{"compound": "SrMg2Sb2 (10-11) with a trigonal GeO2 (10-10) overlayer", "method": "r2SCAN+rVV10", "ideal work of separation [J m⁻²]": 1.71, "shortest interatomic distance across the interface [angstrom]": 1.89, "interface dipole [eV]": 3.08}
{"compound": "Im-3m Ta(110) on Im-3m Cs(110)", "method": "r2SCAN+rVV10", "ideal work of separation [J m⁻²]": 1.03, "shortest interatomic distance across the interface [angstrom]": 3.55, "ΔΦ (film relative to the substrate) [eV]": 2.95}